According to r2SCAN+U, Na3ScCr2O6 [C2/m] has a theoretical least direct gap of 3.71 eV.

At the r2SCAN+rVV10 level, CoGa2Se3 [P3m1] shows a theoretical least direct gap of 0.52 eV.

At the HSE06 level, trigonal Cr3 I7 Te1 [P3m1, no. 156] shows a theoretical least direct gap of 1.60 eV and a theoretical band gap with spin-orbit coupling of 1.01 eV.

According to HSE06, orthorhombic Mn3 O2 Te1 [Ibam, no. 72] has a theoretical least direct gap of 0.84 eV.

According to GW (G0W0@r2SCAN), CaNi2F6 [P-31m] has a theoretical least direct gap of 7.62 eV, a theoretical band gap with spin-orbit coupling of 7.37 eV, a distance between the two spins' valence tops of 0.58 eV, a distance between the two spins' conduction bottoms of 0.21 eV, a quasiparticle weight at valence top of 0.75 and a quasiparticle weight at conduction bottom of 0.87.

According to r2SCAN, NaCa2Al2(PO4)2(OH)F4·2H2O [P21/m] has a theoretical least direct gap of 6.43 eV.

According to HSE06, orthorhombic K5 La1 O4 [Immm, no. 71] has a theoretical least direct gap of 3.08 eV and a theoretical band gap with spin-orbit coupling of 2.87 eV.

According to HSE06, orthorhombic F1 Mo1 Na3 O4 [Pnma, no. 62] has a theoretical least direct gap of 6.23 eV and a theoretical band gap with spin-orbit coupling of 6.21 eV.

At the HSE06 level, triclinic F5 O7 V6 [P1, no. 1] shows a theoretical least direct gap of 1.22 eV.

At the HSE06 level, orthorhombic chromium trioxide [Pmc2$_{1}$, no. 26] shows a theoretical least direct gap of 3.14 eV and a theoretical band gap with spin-orbit coupling of 2.96 eV. Experimentally, CrO3 (Ama2) has an optical gap of 2.0 eV (crystalline).

According to HSE06, CaLa2Se4 [Fd-3m] has a theoretical least direct gap of 3.05 eV and a theoretical band gap with spin-orbit coupling of 2.98 eV.

At the HSE06 level, orthorhombic aluminum phosphide [Pbca, no. 61] shows a theoretical least direct gap of 2.98 eV. Measurements on AlP (cubic, F-43m) find a smallest direct gap of 3.6 eV (4.2 K, at Γ point).